Simulation summary

1. tetragonal BaMg₄Pb₂Si in P4/mmm: PBEsol DOS within ~0.2 eV of EF 0.354 states/eV per atom, shear modulus (VRH average) 22.88 GPa, Young's modulus (Voigt–Reuss–Hill average) 58.01 GPa, elastic stiffness c11 71.36 GPa, elastic stiffness c12 24.55 GPa, elastic stiffness c13 31.42 GPa